{"formula": "C6H18N8O6S2", "sg": "No. 2", "xc": "HSE06+D3", "conventional cell volume [Å³]": 364.0, "number of atoms in the cell": 40, "volume per atom [Å³]": 9.099}
{"formula": "α-nickel(II) sulfide", "sg": "No. 194", "xc": "optB88-vdW", "conventional cell volume (4 atoms) [Å³]": 54.01}
{"formula": "ZrScRh10", "sg": "C2/m", "xc": "HISS", "conventional cell volume [Å³]": 344.0, "number of atoms in the cell": 24}
{"formula": "Y4AsSe3", "sg": "No. 139", "xc": "r²SCAN", "conventional cell volume [Å³]": 385.8, "number of formula units Z": 2}
{"formula": "Li2NdTe2", "sg": "No. 164", "xc": "r2SCAN+rVV10", "conventional cell volume [Å³]": 263.7, "number of formula units Z": 2}
{"formula": "Cs2PbF2Cl2", "sg": "No. 139", "xc": "r2SCAN+rVV10+SOC", "conventional cell volume [Å³]": 404.3, "number of atoms in the cell": 14}
{"formula": "NbW6", "sg": "R-3m", "xc": "r²SCAN", "conventional cell volume (hexagonal axes) [Å³]": 339.0, "number of formula units Z": 3}
{"formula": "NbWCl8", "sg": "No. 5", "xc": "r2SCAN+D3(BJ)", "conventional cell volume (20 atoms) [Å³]": 470.0}